First-principles data

crystal, space group, functional, result
CuCr2O6, P-1, DFT-r2SCAN, saturation magnetisation μ_0M_s 0.11 T
Li5NiF8, Cmmm, r2SCAN+U, saturation magnetisation μ_0M_s 0.087 T
MnCrTiO6, P42nm, r2SCAN+U, saturation magnetisation μ_0M_s 0.66 T
V3Fe2Pt3, Immm, DFT-r2SCAN, saturation magnetisation μ_0M_s 0.40 T; spin polarization at the Fermi level -5 %
Li3CeNp2S6, C2/m, DFT-r2SCAN, saturation magnetisation μ_0M_s 0.40 T
NbMnSb, F-43m, DFT-r2SCAN, saturation magnetisation μ_0M_s 0.21 T; spin polarization at the Fermi level -100 %
TiMo3Fe8, P3m1, DFT-r2SCAN, saturation magnetisation μ_0M_s 1.51 T; spin polarization at the Fermi level 22 %
Hf2VNi9, P4/mmm, DFT-r2SCAN, saturation magnetisation μ_0M_s 0.10 T; spin polarization at the Fermi level 87 %
Sc6NiSi2, P-62m, DFT-r2SCAN, saturation magnetisation μ_0M_s 0.21 T; spin polarization at the Fermi level 72 %
Y3CoNi8, R-3m, DFT-r2SCAN, saturation magnetisation μ_0M_s 0.19 T; spin polarization at the Fermi level -46 %
C22H32N2NiO10, P1, r2SCAN+rVV10, saturation magnetisation μ_0M_s 0.042 T
C10H14CrN2NaO8, C2/c, r2SCAN+rVV10, saturation magnetisation μ_0M_s 0.11 T
BaSr2Cu, Pnna, DFT-r2SCAN, saturation magnetisation μ_0M_s 0.010 T; spin polarization at the Fermi level -4 %
C11H9CeN2O7, P-1, r2SCAN+rVV10, saturation magnetisation μ_0M_s 0.037 T
La2CrSbO7, Imma, r2SCAN+U, saturation magnetisation μ_0M_s 0.24 T
CeNiH4, P21/m, DFT-r2SCAN, saturation magnetisation μ_0M_s 0.21 T